Computed values

- Tl2CoBr4 (space group P21/m): r2SCAN+U+rVV10 shifted to the HSE06 gap photon energy at which the direct absorption coefficient reaches 1 μm⁻¹ 3.78 eV, theoretical blueshift of the absorption onset from the bandgap 0.19 eV, photon energy at which the direct absorption coefficient reaches 10 μm⁻¹ 4.62 eV, 589 nm absorption coefficient due to k-conserving transitions 0.00 per μm, limiting efficiency of a 0.5-micrometre-thick solar cell based on the direct absorption spectrum 0.3 %
- C11H13ON4Cl (space group P1): r2SCAN+rVV10 shifted to the HSE06 gap photon energy at which the direct absorption coefficient reaches 1 μm⁻¹ 4.38 eV, theoretical blueshift of the absorption onset from the bandgap 0.25 eV, photon energy at which the direct absorption coefficient reaches 10 μm⁻¹ 4.43 eV, 589 nm absorption coefficient due to k-conserving transitions 0.00 per μm, limiting efficiency of a 0.5-micrometre-thick solar cell based on the direct absorption spectrum 0.0 %
- Mn2Ti2O5Br2 (space group I4/mmm, no. 139): r2SCAN+U+rVV10 shifted to the HSE06 gap photon energy at which the direct absorption coefficient reaches 1 μm⁻¹ 3.24 eV, theoretical blueshift of the absorption onset from the bandgap 0.28 eV, photon energy at which the direct absorption coefficient reaches 10 μm⁻¹ 4.00 eV, 589 nm absorption coefficient due to k-conserving transitions 0.00 per μm, limiting efficiency of a 0.5-micrometre-thick solar cell based on the direct absorption spectrum 2.5 %
- CrVO3 (space group R-3): r2SCAN+U shifted to the HSE06 gap photon energy at which the direct absorption coefficient reaches 1 μm⁻¹ 2.78 eV, theoretical blueshift of the absorption onset from the bandgap 0.03 eV, photon energy at which the direct absorption coefficient reaches 10 μm⁻¹ 2.82 eV, 589 nm absorption coefficient due to k-conserving transitions 0.00 per μm, limiting efficiency of a 0.5-micrometre-thick solar cell based on the direct absorption spectrum 7.1 %
- C7H4FO5PZn2 (space group P21/c, no. 14): r2SCAN+rVV10 shifted to the HSE06 gap photon energy at which the direct absorption coefficient reaches 1 μm⁻¹ 4.67 eV, theoretical blueshift of the absorption onset from the bandgap 0.00 eV, photon energy at which the direct absorption coefficient reaches 10 μm⁻¹ 4.72 eV, 589 nm absorption coefficient due to k-conserving transitions 0.00 per μm, limiting efficiency of a 0.5-micrometre-thick solar cell based on the direct absorption spectrum 0.0 %
- UTiO5 (space group C2/c, no. 15): r2SCAN shifted to the HSE06 gap photon energy at which the direct absorption coefficient reaches 1 μm⁻¹ 3.61 eV, theoretical blueshift of the absorption onset from the bandgap 0.08 eV, photon energy at which the direct absorption coefficient reaches 10 μm⁻¹ 3.76 eV, 589 nm absorption coefficient due to k-conserving transitions 0.00 per μm, limiting efficiency of a 0.5-micrometre-thick solar cell based on the direct absorption spectrum 0.9 %
- Fr2MnTe2 (space group Ibam, no. 72): r2SCAN+rVV10 shifted to the HSE06 gap photon energy at which the direct absorption coefficient reaches 1 μm⁻¹ 2.96 eV, theoretical blueshift of the absorption onset from the bandgap 0.25 eV, photon energy at which the direct absorption coefficient reaches 10 μm⁻¹ 3.18 eV, 589 nm absorption coefficient due to k-conserving transitions 0.00 per μm, limiting efficiency of a 0.5-micrometre-thick solar cell based on the direct absorption spectrum 4.7 %
- PbBiO2Cl (space group Cmcm): r2SCAN shifted to the HSE06 gap photon energy at which the direct absorption coefficient reaches 1 μm⁻¹ 3.21 eV, theoretical blueshift of the absorption onset from the bandgap 0.13 eV, photon energy at which the direct absorption coefficient reaches 10 μm⁻¹ 4.58 eV, 589 nm absorption coefficient due to k-conserving transitions 0.00 per μm, limiting efficiency of a 0.5-micrometre-thick solar cell based on the direct absorption spectrum 2.5 %